Calculations on a neutral Ca monovacancy in Al2 C2 Ca1 (P-3m1) (Ca-rich) with r2SCAN meta-GGA yield a formation energy without structural relaxation of 5.23 eV and a ΔM_net of 0.0 μ_B.

With r2SCAN meta-GGA, we obtain for a neutral Rh monovacancy in Ba3 Ge4 Rh4 (I-43m) (Rh-rich) a formation energy without structural relaxation of 2.20 eV and a ΔM_net of 0.0 μ_B.

Calculations on a neutral Fe monovacancy in Fe9 La1 Si4 (I4/mcm) (4d site (0, 0.5, 0), under Fe-rich conditions) with r2SCAN meta-GGA yield a formation energy without structural relaxation of 1.44 eV and a ΔM_net of -1.5 μ_B.

With r2SCAN meta-GGA, we obtain for a neutral Sc monovacancy in Pd1 Sc1 Zn1 (Cmcm) (Sc-rich) a formation energy without structural relaxation of 3.21 eV.

Calculations on a neutral O vacancy in Sr2GeO4 (P21/c) (site 4e at 0.28 0.52 0.06, O-rich) with r2SCAN meta-GGA yield a formation energy without structural relaxation of 4.60 eV and a ΔM_net of 0.0 μ_B.

Calculations on a neutral Al vacancy in Co6GaAl5 (Cmmm) (site 4i at 0 0.17 0, Al-rich) with r2SCAN meta-GGA (remark: ends as Co on Al's site beside a vacancy of Co) yield a formation energy without structural relaxation of 3.50 eV and a ΔM_net of 2 μ_B.

With r2SCAN meta-GGA, we obtain for a neutral Pd vacancy in Mn3Pd5 (Cmmm) (site 2b at 0.5 0 0, Pd-rich) a formation energy without structural relaxation of 1.68 eV and a ΔM_net of 0.4 μ_B.

With r2SCAN meta-GGA, we obtain for a neutral O vacancy in Eu2HoTaO6 (P21/c) (site 4e at 0.17 0.03 0.26, O-rich) a formation energy without structural relaxation of 6.93 eV and a change of net moment without the 4f moments of Ho of 0.00 μB.